DFT results

According to r²SCAN, Al2TeO6 (P4_2/mnm) has an average frequency weighted by the Al partial VDOS of 417 cm⁻¹, an average frequency weighted by the Te partial VDOS of 275 cm⁻¹ and an average frequency weighted by the O partial VDOS of 529 cm⁻¹.
At the r²SCAN level, YSi3N5 (P212121) shows an average frequency weighted by the Y partial VDOS of 149 cm⁻¹, an average frequency weighted by the Si partial VDOS of 543 cm⁻¹ and an average frequency weighted by the N partial VDOS of 629 cm⁻¹.
At the r²SCAN+U level, lithiophilite (LiMnPO4) shows an average frequency weighted by the Li partial VDOS of 310 cm⁻¹, an average frequency weighted by the Mn partial VDOS of 191 cm⁻¹, an average frequency weighted by the P partial VDOS of 639 cm⁻¹ and an average frequency weighted by the O partial VDOS of 499 cm⁻¹.
At the r²SCAN+rVV10 level, Y2NBr2Cl (C2/m) shows an average frequency weighted by the Y partial VDOS of 171 cm⁻¹, an average frequency weighted by the N partial VDOS of 468 cm⁻¹, an average frequency weighted by the Br partial VDOS of 117 cm⁻¹ and an average frequency weighted by the Cl partial VDOS of 189 cm⁻¹.
According to r²SCAN, ScHf5N6 (C2/m) has an average frequency weighted by the Sc partial VDOS of 264 cm⁻¹, an average frequency weighted by the Hf partial VDOS of 140 cm⁻¹ and an average frequency weighted by the N partial VDOS of 497 cm⁻¹.
At the r²SCAN+rVV10 level, ordered Ba3As0.5P1.5 (R3) shows an average frequency weighted by the Ba partial VDOS of 77 cm⁻¹, an average frequency weighted by the As partial VDOS of 111 cm⁻¹ and an average frequency weighted by the P partial VDOS of 182 cm⁻¹.
According to r²SCAN+rVV10, CuAu-ordered GaSb0.5As0.5 has an average frequency weighted by the Ga partial VDOS of 169 cm⁻¹, an average frequency weighted by the Sb partial VDOS of 138 cm⁻¹ and an average frequency weighted by the As partial VDOS of 176 cm⁻¹.
According to r²SCAN+U, monoclinic FePO4 (P2_1/c) has an average frequency weighted by the Fe partial VDOS of 269 cm⁻¹, an average frequency weighted by the P partial VDOS of 642 cm⁻¹ and an average frequency weighted by the O partial VDOS of 505 cm⁻¹.
According to r²SCAN+U, Fe2GeO4 (I4_1/a) has an average frequency weighted by the Fe partial VDOS of 210 cm⁻¹, an average frequency weighted by the Ge partial VDOS of 292 cm⁻¹ and an average frequency weighted by the O partial VDOS of 448 cm⁻¹.
At the r²SCAN level, NiAs-type CrSb (P6_3/mmc) shows an average frequency weighted by the Cr partial VDOS of 202 cm⁻¹ and an average frequency weighted by the Sb partial VDOS of 123 cm⁻¹.
According to r²SCAN+U+rVV10, MoN2F5 (Immm) has an average frequency weighted by the Mo partial VDOS of 266 cm⁻¹, an average frequency weighted by the N partial VDOS of 483 cm⁻¹ and an average frequency weighted by the F partial VDOS of 294 cm⁻¹.
At the r²SCAN level, Sm3WO6(BO3) (P6_3) shows an average frequency weighted by the Sm partial VDOS of 139 cm⁻¹, an average frequency weighted by the W partial VDOS of 201 cm⁻¹, an average frequency weighted by the B partial VDOS of 915 cm⁻¹ and an average frequency weighted by the O partial VDOS of 460 cm⁻¹.